DFT results

| Compound | Space group | Theory | Remark | Result |
|---|---|---|---|---|
| Nb<sub>3</sub>Mn | P4/nmm | HSE06 | not the ground state | cell volume (Z = 2) 140.5 Å³; volume per atom 17.56 Å³ |
| HfSn<sub>3</sub>O<sub>8</sub> | I-42m | PET-MAD-S 1.6 (machine-learned potential) | - | volume of the unit cell 272.8 Å³; number of formula units Z 2; volume per atom 11.37 Å³ |